DFT results

PtCoFe2 [Cmcm]
functional: PET-OMat-S (machine-learned potential)
unit cell volume (16 atoms): 204.4 Å³

KAcPb2Se4 [I4/mmm]
functional: PBEsol
cell volume: 481.2 Å³
number of formula units Z: 2
volume per atom: 30.08 Å³

RhGaFeCuO5 [P3m1]
functional: r2SCAN+U+rVV10
unit-cell volume: 99.09 Å³
number of atoms in the cell: 9
volume per atom: 11.01 Å³

Eu2MgH6 [P-3m1]
functional: r2SCAN
cell volume V (9 atoms): 102.1 Å³

Ta2Te9 [C2/c]
functional: r2SCAN+D3(BJ)
volume of the unit cell: 1430 Å³
number of formula units Z: 4

BaPdAgSnGe [Imm2]
functional: PET-OMAD-S (machine-learned potential)
volume of the unit cell (10 atoms): 231.8 Å³

Ni4GeSi [P4/mmm]
functional: MACE-MPA-0 (machine-learned potential)
remark: doubtful: it relaxed to a cell whose proportions differ from the given one's by over 8%
volume of the unit cell: 78.89 Å³
number of formula units Z: 1

GaAl3In4Se12 [R3]
functional: r2SCAN+D3(BJ)
unit cell volume (hexagonal axes): 1366 Å³
number of atoms in the cell: 60

AlPtRh [I4mm]
functional: r2SCAN
cell volume (Z = 2): 84.12 Å³

FePt [C2/m]
functional: PET-OMat-S (machine-learned potential)
unit cell volume: 103.9 Å³
number of atoms in the cell: 8

In2Ti5 [C2/m]
functional: r2SCAN
unit-cell volume (Z = 2): 254.9 Å³
volume per atom: 18.21 Å³

CdPb4S5 [I4/mmm]
functional: LDA
conventional cell volume (20 atoms): 479.2 Å³
volume per atom: 23.96 Å³

Sc2CdIn [Fm-3m]
functional: SevenNet-0 (machine-learned potential)
unit cell volume (Z = 4): 360.9 Å³
volume per atom: 22.55 Å³

In4Ag3ZnZr4 [Imm2]
functional: PET-MAD-S 1.6 (machine-learned potential)
unit cell volume (24 atoms): 483.2 Å³
volume per atom: 20.13 Å³

MoNbTe4 [P-6m2]
functional: r2SCAN+rVV10
unit cell volume: 158.6 Å³
number of formula units Z: 1
volume per atom: 26.43 Å³

anatase hafnium dioxide
functional: PBE
cell volume V (Z = 4): 171.6 Å³